Formula & Symmetry & Method & Result \\
\hline
tetragonal InCuSiS$_{4}$ & I$\bar{4}$ & r2SCAN & percentage change in lattice constant a for a volume change of 1% 0.41; Δc/c$_{0}$ in percent at a ΔV/V$_{0}$ of 1% 0.18 \\
triclinic NbFeF$_{6}$ & P$\bar{1}$ & r2SCAN+U & percentage change in lattice constant a for a volume change of 1% 0.64; Δb/b (%) per 1% ΔV/V 0.56; Δc/c$_{0}$ in percent at a ΔV/V$_{0}$ of 1% 0.06 \\